First-principles data

With DFT (r2SCAN), we obtain for rhombohedral CoPt₃ intermetallic [R3̄m, no. 166] a N_3d(E_F) of Co in states/(eV·Co atom) of 1.22 and a N_5d(E_F) of Pt in states/(eV·Pt atom) of 0.72.
Calculations on rhombohedral silver americium selenide Ag₃AmSe₃ [R3̄, no. 148] with DFT (r2SCAN) yield a N_4d(E_F) of Ag in states/(eV·Ag atom) of 0.069, a N_6d(E_F) of Am in states/(eV·Am atom) of 0.053, a N_5f(E_F) of Am in states/(eV·Am atom) of 1.82 and a N_4p(E_F) of Se in states/(eV·Se atom) of 0.30.
With DFT (r2SCAN), we obtain for monoclinic Sr₂Pt₂Ga intermetallic [C2/c, no. 15] a N_4d(E_F) of Sr in states/(eV·Sr atom) of 0.17, a N_5d(E_F) of Pt in states/(eV·Pt atom) of 0.10, a N_4s(E_F) of Ga in states/(eV·Ga atom) of 0.018 and a N_4p(E_F) of Ga in states/(eV·Ga atom) of 0.46.
With DFT (r2SCAN), we obtain for tetragonal Nb₃VMn₄ intermetallic [P4/mmm, no. 123] a N_4d(E_F) of Nb in states/(eV·Nb atom) of 0.45, a N_3d(E_F) of V in states/(eV·V atom) of 0.27 and a N_3d(E_F) of Mn in states/(eV·Mn atom) of 0.42.
With DFT (r2SCAN), we obtain for hexagonal Nb₂CoGa₃ intermetallic [P6₃/mmc, no. 194] a N_4d(E_F) of Nb in states/(eV·Nb atom) of 0.65, a N_3d(E_F) of Co in states/(eV·Co atom) of 0.97, a N_4s(E_F) of Ga in states/(eV·Ga atom) of 0.008 and a N_4p(E_F) of Ga in states/(eV·Ga atom) of 0.093.
Calculations on tetragonal NiAuIn₄ intermetallic [P4/mmm, no. 123] with DFT (r2SCAN) yield a N_3d(E_F) of Ni in states/(eV·Ni atom) of 0.38, a N_5d(E_F) of Au in states/(eV·Au atom) of 0.063, a N_5s(E_F) of In in states/(eV·In atom) of 0.058 and a N_5p(E_F) of In in states/(eV·In atom) of 0.32.
With DFT (r2SCAN), we obtain for tetragonal ScCuIn₅ intermetallic [P4/mmm, no. 123] a N_3d(E_F) of Sc in states/(eV·Sc atom) of 0.68, a N_3d(E_F) of Cu in states/(eV·Cu atom) of 0.12, a N_5s(E_F) of In in states/(eV·In atom) of 0.11 and a N_5p(E_F) of In in states/(eV·In atom) of 0.23.
With DFT (r2SCAN), we obtain for orthorhombic Sc₂Ir intermetallic [Pnma, no. 62] a N_3d(E_F) of Sc in states/(eV·Sc atom) of 1.34 and a N_5d(E_F) of Ir in states/(eV·Ir atom) of 0.22.
With DFT (r2SCAN), we obtain for cubic ScMgIr₂ intermetallic [Fm3̄m, no. 225] a N_3d(E_F) of Sc in states/(eV·Sc atom) of 0.33 and a N_5d(E_F) of Ir in states/(eV·Ir atom) of 0.33.
With r²SCAN+rVV10, we obtain for rhombohedral La₈Sn₃Te₄S [R3̄m, no. 166] a N_3p(E_F) of S in states/(eV·S atom) of 0.034.
With DFT (r2SCAN), we obtain for NiIr8 [I4/mmm] a N_3d(E_F) of Ni in states/(eV·Ni atom) of 1.08 and a N_5d(E_F) of Ir in states/(eV·Ir atom) of 1.01.
With r²SCAN+U+rVV10, we obtain for Mn3SeI7 [P3m1] a N_3d(E_F) of Mn in states/(eV·Mn atom) of 0.25, a N_4p(E_F) of Se in states/(eV·Se atom) of 1.02 and a N_5p(E_F) of I in states/(eV·I atom) of 0.72.